{"compound": "cubic Hf2CaSrO6", "space_group": "Fm-3m", "method": "GGA-PBE", "unit cell volume (40 atoms) [Å³]": 559.2}
{"compound": "monoclinic Bi3LiNa2S6", "space_group": "P2/m", "method": "PET-MAD-S 1.6 (machine-learned potential)", "unit cell volume (12 atoms) [Å³]": 268.3}
{"compound": "hexagonal Nb2Pb4O9", "space_group": "P6_3/m", "method": "r²SCAN", "unit cell volume (30 atoms) [Å³]": 484.5}
{"compound": "monoclinic SnCdAg2S2Se2", "space_group": "C2", "method": "r²SCAN", "unit cell volume [Å³]": 419.0, "number of atoms in the cell": 16, "volume per atom [Å³]": 26.19}